tetragonal barium silver mercury oxide BaAg2Hg2O4 (space group No. 125), n-type carriers by HSE06 with spin–orbit coupling -> Seebeck coefficient at 600 K (doping 1e+18 per cm³) -438 μV/K, Seebeck coefficient at 600 K (doping 1e+19 per cm³) -246 μV/K, Seebeck coefficient at 600 K (doping 1e+20 per cm³) -92 μV/K
orthorhombic zirconium disilicide (space group No. 63), (001) plane strained biaxially by -1% by DFT (PBEsol) -> density of states within about 0.2 eV of the Fermi level 0.209 states/eV per atom, energy relative to the unstrained cell 2.639 meV/atom, mean in-plane stress, positive in tension -2.628 GPa
CuAl8 (space group I4/mmm) by r²SCAN+D3(BJ) -> volume 15.1 Å³/atom
tetragonal uranium plutonium oxide UPu4O10 (space group No. 87) by r²SCAN+U -> magnetisation 1.05 T